With HSEsol, we obtain for IrGa₇In₆Ag₁₄O₂₈ [No. 147] a unit cell volume (Z = 1) of 720.2 Å³.
Calculations on Al₂CdLi₂Te₅ [No. 8] with HSEsol yield a unit cell volume of 599.4 Å³ and a number of atoms in the cell of 20.
Calculations on ScHg₂RbTe₄ [No. 23] with r²SCAN yield a unit cell volume of 639.9 Å³ and a number of atoms in the cell of 16.
With PBEsol, we obtain for Ag2CdSnSSe3 [Amm2] a unit cell volume of 845.7 Å³ and a number of formula units Z of 4.
With BLYP, we obtain for Hg3Zn2Te5 [I-4m2] a unit cell volume of 742.8 Å³ and a number of formula units Z of 2.
Calculations on L12 Co₃Ti [No. 221] with PBEsol yield a unit cell volume (Z = 1) of 44.87 Å³.
Calculations on Ca2VO3 [P-3m1] with MACE-MPA-0 (machine-learned potential) (remark: not the ground state) yield a unit cell volume of 76.37 Å³ and a number of formula units Z of 1.
Calculations on SrHfSe₃ (strontium hafnium selenide) [No. 38] with PBEsol yield a unit cell volume (10 atoms) of 278.1 Å³.
Calculations on MgFeIr2 [Fm-3m] with PET-OMat-S (machine-learned potential) yield a unit cell volume (Z = 4) of 227.4 Å³.
Calculations on γ-gallium(II) selenide [No. 160] with PBE+D3(BJ) yield a unit cell volume (hexagonal axes, Z = 6) of 293.0 Å³.
With HSE12s, we obtain for TiScN [No. 187] a unit cell volume (Z = 2) of 82.27 Å³.
With MACE-MPA-0 (machine-learned potential), we obtain for AgFeRh4Al2 [P4/mmm] a unit cell volume (Z = 1) of 114.2 Å³ and a volume per atom of 14.28 Å³.
Calculations on Ru₄Sr₄O₁₁ [No. 6] with r²SCAN yield a unit cell volume of 243.0 Å³ and a number of formula units Z of 1.
With r²SCAN+rVV10, we obtain for SnTcSb10As12Te36 [Pm] a unit cell volume of 1859 Å³, a number of formula units Z of 1 and a volume per atom of 30.98 Å³.
With r²SCAN, we obtain for HgMg₂S₃ [No. 36] a unit cell volume (24 atoms) of 567.1 Å³ and a volume per atom of 23.63 Å³.
Calculations on Y₃Fe₂O₁₂B₃ [No. 146] with r²SCAN+U yield a unit cell volume (hexagonal axes) of 699.0 Å³, a number of atoms in the cell of 60 and a volume per atom of 11.65 Å³.